First-principles data

Q: What does r2SCAN give for MgNaSbO₄ [No. 122]?
A: The magnetic moment is 0.00 μB/formula unit.

Task: estimate the r2SCAN+rVV10 result for Pu₂MnRbSe₄ [No. 63].
Answer: magnetic moment 6.0 μB/formula unit

Task: estimate the r2SCAN result for NiY₆Si₂S₁₄ [No. 143].
Answer: magnetic moment 2.00 μB/formula unit

Task: estimate the r2SCAN result for CuW2O6 [P4/mmm].
Answer: magnetic moment 0.00 μB/formula unit